W2HfO8 in P213 was studied in r²SCAN, where its magnetic moment equals 0.00 μB per formula unit.
FeHfSi3 in P63/mmc was studied in r²SCAN (remark: the magnetic order is undecided), where its magnetic moment equals 0.44 μB per formula unit.
BaPuB2O6 in R-3 was studied in r2SCAN+U, where its magnetic moment equals 4.0 μB per formula unit.
Mn5Te8 in F-43m was studied in r²SCAN, where its magnetic moment equals 19.00 μB per formula unit.
Pt4Rh3Ni in C2/m was studied in r²SCAN, where its magnetic moment equals 2.83 μB per formula unit.
CsI3O2 in R-3m was studied in r2SCAN+rVV10, where its magnetic moment equals 0.00 μB per formula unit.
Within r²SCAN, ScLuLa2O6 in R3 is found to have a magnetic moment of 0.00 μB per formula unit.
Within r²SCAN, CuMgP7 in P213 is found to have a magnetic moment of 0.00 μB per formula unit.
Within HSE06+D3, Bi2Se2S in Pnma is found to have a magnetic moment of 0.00 μB per formula unit.
CuBa2O2Br2 in P21/m was studied in r2SCAN+rVV10 (remark: the magnetic order is undecided), where its magnetic moment equals 1.00 μB per formula unit.
Within PBEsol+SOC, PdCo in P4/nmm is found to have a magnetic moment of 2.06 μB per formula unit.
NaCsSiAs2 in Cmme was studied in GGA-PBE, where its magnetic moment equals 0.00 μB per formula unit.
Within r²SCAN, Sn2La3Si in Pnma is found to have a magnetic moment of 0.00 μB per formula unit.
CrAt3 in P-31c was studied in r2SCAN+rVV10, where its magnetic moment equals 3.0 μB per formula unit.
Within r²SCAN, Zr2NiAlSi3Te2 in C2221 is found to have a magnetic moment of 0.00 μB per formula unit.
Al3MnTiHf2 in P6mm was studied in r²SCAN (remark: doubtful; another spin order may be lower), where its magnetic moment equals 2.18 μB per formula unit.
Within r²SCAN, CdIrFe3 in Cmcm (remark: the magnetic order is undecided) is found to have a magnetic moment of 9.4 μB per formula unit.
Within mBEEF, awaruite (FeNi3) is found to have a magnetic moment of 5.31 μB per formula unit.
Within r2SCAN+rVV10, TlNa3Br3Cl in Pm-3m is found to have a magnetic moment of 0.00 μB per formula unit.
Within r²SCAN, Al2GaFe5 in P4/mmm is found to have a magnetic moment of 12.20 μB per formula unit.
Within r²SCAN, chalcopyrite CuGaTe2 in I-42d is found to have a magnetic moment of 0.00 μB per formula unit.
K5IO6 in P31m was studied in r²SCAN, where its magnetic moment equals 0.00 μB per formula unit.
Al3Ni2Ce in P6/mmm was studied in r2SCANh, where its magnetic moment equals 0.95 μB per formula unit.
NiAs-type CrTe was studied in GGA-PBEsol (remark: not the ground state), where its magnetic moment equals 0.00 μB per formula unit.
In2WO6 in P42/mnm was studied in r²SCAN, where its magnetic moment equals 0.00 μB per formula unit.
Within r²SCAN, BaFe2Sb4O14 in C2/c (remark: another spin order may be lower) is found to have a magnetic moment of 8.00 μB per formula unit.
Mg5CsH11 in P21 was studied in r2SCAN+rVV10, where its magnetic moment equals 0.00 μB per formula unit.
Within r2SCAN+rVV10, MnTaSe5 in P21/m (remark: not the ground state) is found to have a magnetic moment of 3.83 μB per formula unit.
HfCuKSe3 in Cmcm was studied in r2SCAN+rVV10, where its magnetic moment equals 0.00 μB per formula unit.
Within r²SCAN, SnO in R-3 is found to have a magnetic moment of 0.00 μB per formula unit.
VSi3C4 in P-43m was studied in r²SCAN, where its magnetic moment equals 1.00 μB per formula unit.
Ge4P3H7 in P1 was studied in r²SCAN, where its magnetic moment equals 0.00 μB per formula unit.